DFT results

- Rh3NiGa2 (Cmmm): PBEsol+SOC (remark: another spin order may be lower) total magnetic moment 0.97 μB per formula unit
- Li2CdGeTe4 (I-42m): r²SCAN+rVV10 total magnetic moment 0.00 μB per formula unit
- Li4OI2 (I4/mmm): r2SCAN total magnetic moment 0.00 μB per formula unit
- TaPt2Cu (Pmmn): r2SCAN total magnetic moment 0.00 μB per formula unit
- Pt2FeSi (Fmmm): v2-sregTM (remark: another spin order may be lower) total magnetic moment 2.63 μB per formula unit
- ZrAu2 (I4/mmm): PBE0 (remark: in its own antiferromagnetic order) total magnetic moment 0.00 μB per formula unit
- Rb3Pa2USe6 (C2/m): r²SCAN+rVV10 total magnetic moment 0.00 μB per formula unit
- inverse trirutile Cr2WO6 (P42/mnm): r2SCAN total magnetic moment 0.00 μB per formula unit
- Ti4N3 (Pm-3m): r2SCAN total magnetic moment 1.22 μB per formula unit
- CrGaF6 (R-3): PBEsol+SOC total magnetic moment 3.00 μB per formula unit
- KY2S3 (P-3m1): r2SCAN total magnetic moment 0.00 μB per formula unit
- NaMn2HO2 (Cc): r2SCAN total magnetic moment 0.00 μB per formula unit
- KCa3Pb3Cl13 (R3): r2SCAN total magnetic moment 0.00 μB per formula unit
- Rh7Ga8 (I4/mmm): r2SCAN total magnetic moment 0.00 μB per formula unit
- ScMoB4 (Cmmm): r2SCAN total magnetic moment 0.00 μB per formula unit
- MgWCo4Ga2 (P4/mmm): r2SCAN (remark: another spin order may be lower) total magnetic moment 2.58 μB per formula unit
- MgSb2Te4 (R-3m): HSE06 total magnetic moment 0.00 μB per formula unit
- TaCuGa (Cmcm): PBE total magnetic moment 0.00 μB per formula unit
- Ni3HgSnS2 (R-3m): r2SCAN total magnetic moment 0.00 μB per formula unit
- spinel nickel chromite (Fd-3m): HSE06 (remark: in its own antiferromagnetic order) total magnetic moment 0.00 μB per formula unit
- Mn2FeIn (P4/mmm): LDA (VWN) (remark: another spin order may be lower) total magnetic moment 6.81 μB per formula unit
- RhPtAl2 (P4/mmm): r2SCAN total magnetic moment 0.00 μB per formula unit
- CsFeO2 (Pnma): r2SCAN total magnetic moment 0.00 μB per formula unit
- HfGe2N4 (P4122): r2SCAN total magnetic moment 0.00 μB per formula unit
- MnInGaTe4 (I-4): PBEsol+SOC (remark: not the ground state) total magnetic moment 4.98 μB per formula unit
- Ca3V2O8 (calcium orthovanadate) (C2/c): r²SCAN+U total magnetic moment 0.00 μB per formula unit
- HfMo4C5 (R-3m): PBEsol total magnetic moment 0.00 μB per formula unit
- CuC2N2O2 (P-1): LDA+U (remark: not the ground state) total magnetic moment 1.00 μB per formula unit
- V6SiAs (Pm-3): r2SCAN total magnetic moment 0.00 μB per formula unit
- FeCo2Sn2 (Pmma): r2SCAN total magnetic moment 4.56 μB per formula unit
- CrMnSe4 (C2/m): HSE06 total magnetic moment 5.27 μB per formula unit
- YCo5P3 (Cmcm): r2SCAN total magnetic moment 3.1 μB per formula unit